With r²SCAN, we obtain for AgGaLa₂Ru in P2₁/m, monoclinic a spectral extent of optical hyperbolicity of 0.00 eV and an average imaginary part of the interband relative permittivity (800–2500 nm) of 41.
With r²SCAN, we obtain for SrLaCu2AmO6 in I4mm a calculated bandgap energy of 0.16 eV.
With r²SCAN, we obtain for Nd₁₀S₁₉ in P4₂/n, tetragonal a stiffness matrix element C16 of -6.9 GPa.
Calculations on CCo₂ in Pnnm, orthorhombic with RPA@PBEsol (remark: doubtful: it includes the strain energy of another functional's geometry) yield an E_form of 0.25 eV/atom. Measurements on it find a formation enthalpy of 16.7 kJ/mol (298 K).
With r²SCAN, we obtain for AlAuZr in P6̄m2, hexagonal a bandgap calculated with spin–orbit coupling (SOC) of 0.00 eV.
With r²SCAN, we obtain for PtRu₄Zr₅ in P4/mmm, tetragonal a zirconium 4d density of states at the Fermi energy per eV per zirconium atom of 0.57, a ruthenium 4d density of states at the Fermi energy per eV per ruthenium atom of 0.39 and a platinum 5d density of states at the Fermi energy per eV per platinum atom of 0.72.
Calculations on a (1 0 1)-oriented surface of Fe₈Pt in I4/mmm, tetragonal with r²SCAN yield a work function of 3.91 eV.
With r²SCAN, we obtain for ZrN in P-62m a unit cell dimension a of 5.477 angstrom, a c-axis lattice parameter of 3.049 angstrom, a density ρ of 6.617 g/cc, an average nearest-neighbor distance of 2.220 angstrom and an average nearest-neighbor distance around Zr (CN = 3) of 2.241 angstrom. Experimentally, ZrN (Fm-3m) has a density of 7.35 g/cm³ (theoretical full density).